Calculated properties

crystal & space group & functional & remark & result \\
\hline
AlAsO4 & P3121 & r2SCAN meta-GGA & - & volume of the unit cell (Z = 3) 247.1 Å³ \\
HgSe (mercury selenide) & P42/mnm & mBEEF & - & volume of the conventional unit cell 249.1 Å³; number of atoms in the cell 8; volume per atom 31.14 Å³ \\
Na2ZnSiS4 & I-4 & PET-OMAD-S (machine-learned potential) & - & volume of the conventional unit cell 347.9 Å³; number of formula units Z 2 \\
CaSiHF7 & Cm & r2SCAN+rVV10 & - & cell volume V 240.8 Å³; number of formula units Z 2 \\
LiAuS2 & C2/c & PBE+D4 & doubtful: it relaxed to a cell whose proportions differ from the given one's by over 8% & volume of the unit cell 286.1 Å³; number of atoms in the cell 16 \\
Zr4Pd4In2BiSb & I-4 & DFT (PBEsol) & - & volume of the unit cell (Z = 2) 510.0 Å³ \\
AcSb2O4I & Amm2 & r2SCAN+rVV10 & - & unit cell volume 325.8 Å³; number of formula units Z 2 \\
hexagonal yttrium indium oxide & P63cm & HSE06 hybrid DFT & - & volume of the unit cell (Z = 6) 417.9 Å³ \\
Al2HfTe5 & P-1 & r2SCAN+rVV10 & - & unit-cell volume 2179 Å³; number of formula units Z 8 \\
LaPdGe & P63/mmc & r2SCAN meta-GGA & - & volume of the conventional unit cell 138.9 Å³; number of atoms in the cell 6 \\
GeSi2C2Sn & P3m1 & DFT (PBEsol) & - & cell volume (12 atoms) 185.9 Å³ \\
Hg3ZnSe2Te2 & Amm2 & HISS & - & unit cell volume 479.5 Å³; number of formula units Z 2; volume per atom 29.97 Å³ \\
MgAgBi & R3m & r2SCAN+rVV10 & - & cell volume (hexagonal axes) 437.8 Å³; number of formula units Z 6 \\
Hf3Rh4Al8 & Fm-3m & r2SCAN meta-GGA & - & volume of the conventional unit cell (Z = 8) 1867 Å³ \\
Mo3Ag & Cmmm & WC & - & volume of the conventional unit cell 126.7 Å³; number of atoms in the cell 8 \\
LaTl2BiSe4 & P2/m & HSE06 hybrid DFT & - & volume of the conventional unit cell 250.4 Å³; number of atoms in the cell 8 \\
Ga2SnTe & I-42d & r2SCAN meta-GGA & - & conventional cell volume 480.2 Å³; number of atoms in the cell 16 \\
YB12 (yttrium dodecaboride) & Fm-3m & PBEsol+SOC & - & unit cell volume (Z = 4) 414.8 Å³ \\
Pd8SnGe & C2/m & r2SCAN meta-GGA & - & unit-cell volume (20 atoms) 333.0 Å³ \\
CaLa5S6 & C2/m & r2SCAN+rVV10 & - & unit cell volume 596.4 Å³; number of atoms in the cell 24 \\
TlVMoBr6 & Cm & r2SCAN+U+rVV10 & - & unit cell volume (Z = 2) 570.8 Å³ \\
CaC2-type lutetium dicarbide & - & optB86b-vdW & - & unit cell volume (6 atoms) 75.60 Å³ \\
Ga4Ti7O16 & P63/mmc & r2SCAN meta-GGA & - & unit cell volume 674.5 Å³; number of formula units Z 2 \\
Mo8SiGe3 & P422 & DFT (PBEsol) & - & cell volume 178.1 Å³; number of atoms in the cell 12 \\
BaCaAsBr & R-3m & PET-OMat-S (machine-learned potential) & - & cell volume (hexagonal axes) 878.2 Å³; number of atoms in the cell 24; volume per atom 36.59 Å³ \\
LiAt (lithium astatide) & F-43m & HISS & - & volume of the conventional unit cell 287.3 Å³; number of formula units Z 4 \\
Nb2Sn3 & Cmce & DFT (PBEsol) & - & conventional cell volume (40 atoms) 836.7 Å³ \\
Na2VS2F & C2/m & DFT (PBEsol) & - & volume of the conventional unit cell (12 atoms) 186.7 Å³; volume per atom 15.56 Å³ \\
NbV3O10 & P21 & r2SCAN meta-GGA & - & unit-cell volume 433.4 Å³; number of formula units Z 2 \\
AuAgCl6 & P312 & HSE06 hybrid DFT & - & volume of the conventional unit cell (8 atoms) 199.4 Å³ \\
GePb3 & Pmmn & r2SCAN meta-GGA & - & volume of the unit cell (8 atoms) 294.3 Å³ \\
WC-type tantalum nitride & - & DFT (PBE) & - & unit cell volume (2 atoms) 21.89 Å³ \\